* ZnFe2O4 (zinc iron oxide) (R3m): DFT-HSE06 sizes of the largest moments within atomic spheres (Fe) 4.01 μB, sizes of the largest moments within atomic spheres (O) 0.33 μB [measured: ZnFe2O4 (spinel, Fd-3m): ordered moment 4 μB (for Fe, extrapolated to 0 K)]
* BaLaFe2O6 (barium lanthanum iron oxide) (P4/mmm): DFT-HSE06 calculated band gap 0.00 eV